Computed values

Ba7Fe(BO3)6 (R-3, no. 148) (300 K) was studied in r2SCAN+U, where its frequency below which phonons contribute 50% of κ_L equals 38 cm-1 and its frequency below which phonons contribute 90% of κ_L equals 85 cm-1.
Within r²SCAN, double perovskite Ca2InNbO6 (300 K) is found to have a frequency below which phonons contribute 50% of κ_L of 66 cm-1 and a frequency below which phonons contribute 90% of κ_L of 199 cm-1.